| Compound | Symmetry | measured | Theory | Remark | Result |
|---|---|---|---|---|---|
| IrCu3Zn | P21/m | - | DFT-r2SCAN | - | imaginary part of the interband dielectric function at 3 eV 12; imaginary part of the interband dielectric function at 5 eV 5.8 |
| CaCu2In9 | I41/amd | - | DFT-r2SCAN | - | absorption cross section per particle volume (C_abs/V) for a small sphere immersed in water, 400 to 700 nm 7.7 μm²/μm³; absorption cross section per particle volume (C_abs/V) for a small sphere immersed in water, 700 to 1350 nm 1.9 μm²/μm³ |
| K3Na2InO4 | P21/c | - | DFT-r2SCAN | - | E_hull 0.0 meV per atom; E_coh 3.38 eV per atom; density ρ 3.22 g/cc |
| Ca2Mg2Zn15 | R-3m | - | DFT-r2SCAN | - | N(E_F) 0.33 per eV per atom |
| Pt on 6H-SiC(000-1) | - | Pt on SiC (6H): Schottky barrier for electrons = 1.31 eV ((0001) face, laterally homogeneous, extrapolated to n=1, I/V) | r2SCAN with HSE06 band edges | this method failed its lab check | Schottky barrier height for electrons 0.93 eV; Schottky barrier height for holes 1.98 eV |
| Li4Y3AsS8 | R-3m | - | DFT-r2SCAN | - | As–S nearest-neighbor distance 2.62 Å; Li–S nearest-neighbor distance 2.69 Å; Y–S nearest-neighbor distance 2.71 Å |
| CoIn4 | Pm-3m | - | PET-OMat-S (machine-learned potential) | - | softest optical mode frequency at q = 0 (negative if unstable) 31.87 cm^-1 |
| InCrWO6 | P-31c | - | DFT-HSE06 | - | calculated smallest valence-to-conduction band separation at the same k-point 3.18 eV; calculated E_g^SOC 3.12 eV |
| Dy2PtAl6Si4 | R-3m | - | DFT-r2SCAN | - | n(Si 3p) per atom summed over filled states 3.2; occupied Si 3p band centre relative to E_F -3.32 eV |
| Ba3ZrO5 | C2/m | - | DFT-r2SCAN | - | density ρ 5.98 g/cc; E_coh 6.12 eV per atom |
| HgIrLi2 | I4/mmm | - | DFT (LDA) | - | cell volume per atom 13.5 Å^3/atom |
| CsKPdBr4 | Pmmm | - | r2SCAN+rVV10 | - | heat of formation -1.34 eV per atom |